At the MS2 level, NiAs-type PtSn (space group P63/mmc) (+2.25% biaxial strain in the (11-20) plane) shows a DOS within ~0.2 eV of E<sub>F</sub> of 0.391 states/eV per atom and a mean Fermi speed of 9.155 10⁵ m/s.
At the DFT-PBEsol level, trigonal ordered Sn<sub>0.5</sub>Ge<sub>0.5</sub> (space group No. 156) shows a DOS within ~0.2 eV of E<sub>F</sub> of 0.153 states/eV per atom.
At the HSE06 + spin-orbit coupling level, p-type conduction in tetragonal BeCdTe<sub>2</sub> (space group No. 122) shows a max. power factor/τ (T = 300 K) of 5.9 ×10¹⁰ W/(m K² s), a max. power factor/τ (T = 600 K) of 17 ×10¹⁰ W/(m K² s) and a max. power factor/τ (T = 900 K) of 32 ×10¹⁰ W/(m K² s).
At the rev-vdW-DF2 level, monoclinic Ga<sub>4</sub>In<sub>2</sub>TeS<sub>3</sub>Se<sub>2</sub> (space group No. 8) shows a cell volume per atom of 26 Å³/atom.